Hf5Bi4 (I4/m), -0.8% biaxial strain in the (001) plane
functional: DFT-r2SCAN
volume: 26.0 Å³ per atom

Sc3C4 (P4/mnc), C 1s core level, reference: graphite, in space group 194
functional: DFT-r2SCAN
binding energy from the Fermi level: 282.38 eV
binding energy shift: -2.02 eV
initial state part of the shift: -0.99 eV
screening part of the shift: -1.03 eV